Simulation summary

* NaNdO2 [I41/amd], temperature: 300, carriers: electrons, doping: 19: r2SCAN n-type power factor anisotropy at 300 K (AMSET, best-axis peak over worst-axis value at the same doping) 1.3, zT_max (n-type, 300 K, assumed κ<sub>lat</sub>) 0.08, CBM deformation potential E<sub>def</sub> 3.0 eV, clamped-ion permittivity ε<sub>∞</sub> used for AMSET transport calculations 3.7, static dielectric constant ε<sub>s</sub> (AMSET input) 18.7, effective phonon energy for polar optical scattering 57 meV
* Al1 Ba2 Mo1 O6 [C2/m, no. 12]: r²SCAN+U largest sphere-integrated spin magnetisation 0.56 μ_B
* CaAg2O4 [I41/a]: r2SCAN B<sub>0</sub> 111 GPa
* Al5 W2 [P4/mbm, no. 127]: r2SCAN (remark: metallic, and in good metals electrons carry most of the heat) K/G 1.73, longitudinal speed of sound 6.08 km s⁻¹, transverse speed of sound 3.48 km s⁻¹, average speed of sound 3.86 km s⁻¹, Debye temperature 455 K, minimum lattice thermal conductivity 1.1 W/mK
* Ag2Zr2Zn [I4/mmm]: PBEsol lowest zone-centre optic mode frequency (negative when imaginary) 86.98 cm-1
* Ba₂CuO₆H₆ (010) surface [P2₁/c], terminated by H over a half layer of O₄H₂ and BaH, from the bulk band edges: HSE06 surface ionization potential (IP) 5.23 eV
* ordered Rb<sub>0.5</sub>Li<sub>0.5</sub>Br [Immm, no. 71], (100) surface plane, 6.4 Å slab: HSE06 surface formation energy 0.23 J/m2
* Mo1 S2 Se4 Te2 W3 [P3m1, no. 156]: r²SCAN+rVV10 n(W 5d) per atom summed over filled states 5.1, occupied W 5d band centre relative to E<sub>F</sub> -3.10 eV, n(Mo 4d) per atom summed over filled states 5.1, occupied Mo 4d band centre relative to E<sub>F</sub> -4.01 eV, n(Te 5s) per atom summed over filled states 1.8, occupied Te 5s band centre relative to E<sub>F</sub> -11.45 eV